When NaAg₃F₄ (space group Pmmn) is calculated with DFT (r2SCAN), the energy above the ground-state hull is 79 meV per atom, the atomisation energy per atom is 3.18 eV atom⁻¹ and the density is 5.47 g cm⁻³.